Computed values

BaIr6B4 (space group P6/mmm, no. 191)
functional: r²SCAN
volume of the unit cell (11 atoms): 161.5 Å³

Zr2GeSeS4 (space group P21/m, no. 11)
functional: r²SCAN
volume of the unit cell: 409.9 Å³
number of formula units Z: 2
volume per atom: 25.62 Å³

Pb2Hg4Se3S3 (space group P1)
functional: HSE
remark: doubtful: it relaxed to a cell whose proportions differ from the given one's by over 8%
volume of the unit cell: 365.7 Å³
number of atoms in the cell: 12
volume per atom: 30.48 Å³

HgAlCrF5 (space group Imma, no. 74)
functional: r2SCAN+U
volume of the unit cell: 538.9 Å³
number of formula units Z: 4

CsAgBr2 (space group P4/nmm, no. 129)
functional: r2SCAN+D3(BJ)-ATM
volume of the unit cell: 281.9 Å³
number of atoms in the cell: 8

TiTaNb (space group Fmm2, no. 42)
functional: r²SCAN
volume of the unit cell: 213.2 Å³
number of atoms in the cell: 12

Zr4WC5 (space group R-3m, no. 166)
functional: r²SCAN
volume of the unit cell (hexagonal axes): 373.0 Å³
number of formula units Z: 3

NiAgAl2 (space group C2/m, no. 12)
functional: EAM (force field)
remark: doubtful: it relaxed to a cell whose proportions differ from the given one's by over 8%
volume of the unit cell (8 atoms): 123.7 Å³

Y6AgAuZn4 (space group I4/mmm, no. 139)
functional: PET-MAD-S 1.6 (machine-learned potential)
volume of the unit cell: 549.7 Å³
number of formula units Z: 2
volume per atom: 22.91 Å³

VP (space group I41md, no. 109)
functional: GGA-PBEsol
volume of the unit cell: 102.9 Å³
number of atoms in the cell: 8
volume per atom: 12.86 Å³

AuIn2SnP3 (space group P3m1)
functional: r2SCAN+rVV10
volume of the unit cell: 186.2 Å³
number of atoms in the cell: 7
volume per atom: 26.60 Å³

Cs3Mn2Se4 (space group C2/c)
functional: r²SCAN
volume of the unit cell: 1282 Å³
number of formula units Z: 4
volume per atom: 35.60 Å³

Li9Mo13O24 (space group C2/m, no. 12)
functional: r2SCAN+U
volume of the unit cell (92 atoms): 996.4 Å³

YRh2Si2 (space group I4/mmm, no. 139)
functional: GGA-PBE
volume of the unit cell: 164.7 Å³
number of atoms in the cell: 10

RbY(TeO3)2 (space group Pnma, no. 62)
functional: BEEF-vdW
volume of the unit cell (40 atoms): 792.8 Å³

VBr4F6 (space group P21/c, no. 14)
functional: r2SCAN+rVV10
volume of the unit cell (22 atoms): 414.3 Å³

BaPtZnGa2 (space group I-4m2, no. 119)
functional: BLYP
volume of the unit cell (10 atoms): 241.4 Å³

rock-salt KBr
functional: GGA-PBE
volume of the unit cell (8 atoms): 301.9 Å³
volume per atom: 37.74 Å³

TaRh31 (space group Pm-3m, no. 221)
functional: r²SCAN
volume of the unit cell (Z = 1): 442.2 Å³

Ni5Pd (space group Cmmm, no. 65)
functional: r²SCAN
volume of the unit cell: 136.0 Å³
number of formula units Z: 2

tetragonal ZrO2
functional: GGA-PBEsol
volume of the unit cell (Z = 2): 66.59 Å³
volume per atom: 11.10 Å³

CeMnFeGe2 (space group I-4m2)
functional: r²SCAN
remark: doubtful
volume of the unit cell (Z = 2): 178.9 Å³

Pd6PbBi (space group P4/mmm, no. 123)
functional: r²SCAN
volume of the unit cell: 136.4 Å³
number of atoms in the cell: 8
volume per atom: 17.05 Å³

2H-WSe2 (space group P63/mmc)
functional: PET-OMat-S+D3(BJ) (machine-learned potential)
volume of the unit cell: 120.0 Å³
number of formula units Z: 2
volume per atom: 19.99 Å³